Computed values

## rhombohedral hafnium diselenide (HfSe2) (No. 166), ultrathin sheet, 1-layer-thick film
PET-OMAD-S+D3(BJ) (machine-learned potential) results
cleavage energy: 0.64 J/m^2

## monoclinic ScHf5N6 (No. 12)
r²SCAN results
bulk modulus: 271 GPa

## silicon (110)–Nb3In interface
r²SCAN results
interfacial energy γ: -0.03 J/m^2

## NH4NaNi3(P2O7)2·2H2O (C2/c)
r2SCAN+U results
energy separation to the next valence band of the same spin: 0.06 eV

## tetragonal Zr2N (No. 136)
r²SCAN results
E_f: -1.38 eV/atom

## orthorhombic Ag2ScF5 (No. 62)
r²SCAN results
electron mass parallel to the a-axis: 0.52 mₑ
electron effective mass along [010]: 0.54 mₑ
electron effective mass m_e* along the c direction: 0.57 mₑ

## bixbyite indium(III) oxide (No. 206), missing O atom
DD-RSH-CAM results
remark: further charges may be stable
emission linewidth at room temperature for hole capture by the +1 charge state: 0.48 eV

## rutile PtO2 (P42/mnm)
r²SCAN results
ρ × λ (worst axis): 37.8 ×10⁻¹⁶ Ω m²

## cubic americium monosulfide (AmS) (No. 225)
r²SCAN results
magnetization M: 3.48 μ_B/atom

## monoclinic Ag2CdSnSeS3 (No. 8), S antisite on the Se site, under the most favorable growth conditions for the defect
r2SCAN+rVV10 with HSE06 band edges results
ΔH_f (E_F = E_VBM + E_g/2): 0.04 eV

## orthorhombic Mg2Au3Zn5 (No. 36)
r²SCAN results
ρ × λ (worst axis): 22.4 ×10⁻¹⁶ Ω m²

## tetragonal MgPd2Ga4 (No. 136)
r²SCAN results
number of electrons in occupied 4d states per Pd atom: 9.3
centroid of the occupied Pd 4d PDOS (E_F = 0): -3.87 eV
number of electrons in occupied 4s states per Ga atom: 1.2
centroid of the occupied Ga 4s PDOS (E_F = 0): -6.08 eV
number of electrons in occupied 4p states per Ga atom: 2.1
centroid of the occupied Ga 4p PDOS (E_F = 0): -3.84 eV